Computed values

[r²SCAN+U] AlF6Fe (space group R-3), 300 K: frequency below which heat is carried (50%) = 91 cm-1, frequency below which heat is carried (90%) = 272 cm-1
[DFT (r2SCAN)] Cd3(BO3)2 (space group Pnnm), at 300 K: frequency below which heat is carried (50%) = 46 cm-1, frequency below which heat is carried (90%) = 148 cm-1
[DFT (r2SCAN)] Gd2Si2O7 (space group P21/c), at 600 K: frequency below which heat is carried (50%) = 54 cm-1, frequency below which heat is carried (90%) = 248 cm-1
[DFT (r2SCAN)] AsCdPSi (space group Cc), 300 K: frequency below which heat is carried (50%) = 32 cm-1, frequency below which heat is carried (90%) = 77 cm-1
[DFT (r2SCAN)] tetragonal OPd (space group P4_2/mmc), 600 K: frequency below which heat is carried (50%) = 106 cm-1, frequency below which heat is carried (90%) = 214 cm-1
[DFT (r2SCAN)] Gd2OSe2 (space group Pnma), at 300 K: frequency below which heat is carried (50%) = 41 cm-1, frequency below which heat is carried (90%) = 137 cm-1
[DFT (r2SCAN)] GdPS (space group Pnma), 300 K: frequency below which heat is carried (50%) = 64 cm-1, frequency below which heat is carried (90%) = 144 cm-1
[DFT (r2SCAN)] N8Si5Sr2 (space group Pmn2_1), 600 K: frequency below which heat is carried (50%) = 303 cm-1, frequency below which heat is carried (90%) = 685 cm-1
[r²SCAN+U] MnO7P2 (space group P-1), 600 K: frequency below which heat is carried (50%) = 85 cm-1, frequency below which heat is carried (90%) = 327 cm-1
[DFT (r2SCAN)] B4HoW (space group Pbam), 300 K: frequency below which heat is carried (50%) = 86 cm-1, frequency below which heat is carried (90%) = 141 cm-1
[r²SCAN+rVV10] stannite Cu2CdSiTe4 (space group I-42m), at 600 K: frequency below which heat is carried (50%) = 28 cm-1, frequency below which heat is carried (90%) = 74 cm-1
[r²SCAN+U] Sr2NiMoO6 (space group I4/m), at 300 K: frequency below which heat is carried (50%) = 101 cm-1, frequency below which heat is carried (90%) = 289 cm-1
[r²SCAN+rVV10] vacancy-ordered double perovskite Cl6Cs2Ti, 300 K: frequency below which heat is carried (50%) = 28 cm-1, frequency below which heat is carried (90%) = 85 cm-1
[DFT (r2SCAN)] IrPTe (space group P2_13), 300 K: frequency below which heat is carried (50%) = 87 cm-1, frequency below which heat is carried (90%) = 124 cm-1
[DFT (r2SCAN)] In6O12Re (space group R-3), 300 K: frequency below which heat is carried (50%) = 56 cm-1, frequency below which heat is carried (90%) = 310 cm-1
[DFT (r2SCAN)] S2Sr (space group I4/mcm), 600 K: frequency below which heat is carried (50%) = 69 cm-1, frequency below which heat is carried (90%) = 140 cm-1
[DFT (r2SCAN)] O6PbSb2 (space group P-31m), 600 K: frequency below which heat is carried (50%) = 106 cm-1, frequency below which heat is carried (90%) = 324 cm-1
[DFT (r2SCAN)] AuInS (space group P21/c), at 600 K: frequency below which heat is carried (50%) = 31 cm-1, frequency below which heat is carried (90%) = 83 cm-1
[r²SCAN+rVV10] BaP3 (space group P21/c), at 300 K: frequency below which heat is carried (50%) = 40 cm-1, frequency below which heat is carried (90%) = 95 cm-1
[r²SCAN+rVV10] Ga2AlTe3 (space group C2/m), at 600 K: frequency below which heat is carried (50%) = 35 cm-1, frequency below which heat is carried (90%) = 77 cm-1
[r²SCAN+rVV10] chalcopyrite As2MgSn (space group I-42d), 600 K: frequency below which heat is carried (50%) = 34 cm-1, frequency below which heat is carried (90%) = 86 cm-1
[DFT (r2SCAN)] P2Pd (space group C2/c), 300 K: frequency below which heat is carried (50%) = 66 cm-1, frequency below which heat is carried (90%) = 153 cm-1
[r²SCAN+U] Mg3MnNi3O8 (space group R-3m), 300 K: frequency below which heat is carried (50%) = 93 cm-1, frequency below which heat is carried (90%) = 246 cm-1
[DFT (r2SCAN)] Mg2MnN2 (space group C2/m), at 300 K: frequency below which heat is carried (50%) = 83 cm-1, frequency below which heat is carried (90%) = 238 cm-1
[r²SCAN+U] MoO2 (space group Fm-3m), 600 K: frequency below which heat is carried (50%) = 145 cm-1, frequency below which heat is carried (90%) = 474 cm-1
[r²SCAN+U] Ba2FeO6Y (space group Fm-3m), 600 K: frequency below which heat is carried (50%) = 71 cm-1, frequency below which heat is carried (90%) = 226 cm-1
[DFT (r2SCAN)] D022 Al3Nb (space group I4/mmm), 300 K: frequency below which heat is carried (50%) = 173 cm-1, frequency below which heat is carried (90%) = 283 cm-1
[DFT (r2SCAN)] AlNO2Zn2 (space group Cmc2_1), 300 K: frequency below which heat is carried (50%) = 67 cm-1, frequency below which heat is carried (90%) = 123 cm-1
[DFT (r2SCAN)] Lu6WO12 (space group R-3), at 600 K: frequency below which heat is carried (50%) = 49 cm-1, frequency below which heat is carried (90%) = 228 cm-1
[r²SCAN+rVV10] VSe5 (space group Cmcm), at 300 K: frequency below which heat is carried (50%) = 53 cm-1, frequency below which heat is carried (90%) = 116 cm-1
[r²SCAN+U] HfNi2O6Sn (space group R3), 600 K: frequency below which heat is carried (50%) = 60 cm-1, frequency below which heat is carried (90%) = 124 cm-1
[r²SCAN+rVV10] Mn2Te6Ti (space group C2/m), 300 K: frequency below which heat is carried (50%) = 33 cm-1, frequency below which heat is carried (90%) = 72 cm-1